First-principles data

r2SCAN+rVV10 run on amorphous Hf92Ge8 oxide (remark: a learned potential made the glass) finished: mean Z*_Ge = 3.69 e, mean Z*_Hf = 5.00 e, mean Z*_O = -2.45 e